Simulation summary

Calculations on orthorhombic CdZnPbO4 (Pmma, No. 51) with PBE yield a unit cell volume (14 atoms) of 197.8 Å³.
Calculations on tetragonal Ca2TiO4 (I4/mmm, No. 139) with PET-OMAD-S+D3(BJ) (machine-learned potential) yield a unit cell volume of 167.2 Å³ and a number of formula units Z of 2.
With r2SCAN+rVV10, we obtain for orthorhombic Cs2ZrSb2 (Ibam, No. 72) a unit cell volume of 933.2 Å³, a number of formula units Z of 4 and a volume per atom of 46.66 Å³.
With MACE-MPA-0 (machine-learned potential), we obtain for Ta5Ni (P63/mmc) a unit cell volume of 206.6 Å³ and a number of atoms in the cell of 12.
Calculations on trigonal BaZn2N2 (P-3m1, No. 164) with HSE06 yield a unit cell volume (5 atoms) of 73.40 Å³.
Calculations on Pt8Ge3Si (Pmm2) with PBEsol yield a unit cell volume of 182.1 Å³ and a number of formula units Z of 1.
With r²SCAN, we obtain for orthorhombic InAlGaAs3 (C2221, No. 20) a unit cell volume of 590.2 Å³ and a number of formula units Z of 4.
With PBEsol, we obtain for B2 RuAl (Pm-3m) a unit cell volume (Z = 1) of 26.36 Å³.
Calculations on MgZn2S2Se (P3m1) with PBEsol yield a unit cell volume of 128.3 Å³ and a number of atoms in the cell of 6.
Calculations on monoclinic Cs3CuAg2P2 (C2/m, No. 12) with r²SCAN yield a unit cell volume of 493.4 Å³ and a number of atoms in the cell of 16.
With PBEsol, we obtain for tetragonal CdZr2Al (P4/mmm, No. 123) a unit cell volume of 78.56 Å³ and a number of formula units Z of 1.
Calculations on orthorhombic LaScO3 (Pnma) with PET-MAD-S 1.6 (machine-learned potential) yield a unit cell volume (Z = 4) of 265.1 Å³.